Calculated properties

## Al2 Co1 Fe1 [P4/mmm]
r2SCAN meta-GGA results
D_calc: 5.86 g/cm^3
energy relative to the most stable decomposition products: 13 meV atom⁻¹
atomization energy per atom: 4.52 eV per atom
DOS(EF): 0.26 per eV per atom